At the r²SCAN level, V2MnRu(102) surface in P4/mmm (terminated by V2MnRu over V2MnRu) shows a surface energy per unit area of 2.4 J/m².
At the r2SCAN+rVV10 level, Co8Ni in I4/mmm shows a magnetic moment per atom of 1.7 μ_B/atom.
According to MS-B86bl, an antimony dopant on a selenium site (next to 4 Zn) in HgZn3Se2Te2 in P3m1 (on 1 of 8 sublattice sites) has a theoretical max. energy gap near E_F of 0.297 eV and a theoretical ε(lowest unoccupied) − ε(highest occupied) of 0.000 eV.
At the r2SCAN with HSE06 band edges level, a sulfur dopant on a fluorine site in rhombohedral aluminium trifluoride (remark: further charges may be stable) shows a number of unpaired spins in charge state +3 of 0.00, a number of unpaired spins in charge state +2 of 1, a number of unpaired spins in charge state +1 of 0.00, a number of unpaired spins in charge state 0 of 1 and a number of unpaired spins in charge state -1 of 0.00.